We ran WC on V₄Co₅Sb₅ [I4̄] and found that its m_h* (harmonic average over directions) is 1.717 m_e.
We ran SCAN on NaBa₂CsCl₆ [R3] (remark: doubtful) and found that its m_h* (harmonic average over directions) is 5.053 m_e.
We ran r2SCAN+D3(BJ) on C₁₆F₈I₂ [P2₁/c] (at 8 GPa) (remark: doubtful) and found that its m_h* (harmonic average over directions) is 1.552 m_e.
When Hf3PtS7Te [R3m] is calculated with PBEsol (remark: doubtful: the gap is so narrow that the bands may be inverted), the m_h* (harmonic average over directions) is 0.486 m_e.